Calculated properties

With PET-OMat-S (machine-learned potential), we obtain for InAg4 in R-3m a unit cell volume (hexagonal axes, Z = 3) of 287.4 Å³ and a volume per atom of 19.16 Å³.
With HSE06+D3, we obtain for MoWS4 in Pmma a unit cell volume of 213.4 Å³ and a number of formula units Z of 2.
With r2SCAN+rVV10, we obtain for ReCu2Cl6 in P-31c a unit cell volume of 390.2 Å³, a number of formula units Z of 2 and a volume per atom of 21.68 Å³.
Calculations on LiNbO3 (lithium niobate) in Amm2 with DFT-r2SCAN yield a unit cell volume (20 atoms) of 239.4 Å³ and a volume per atom of 11.97 Å³.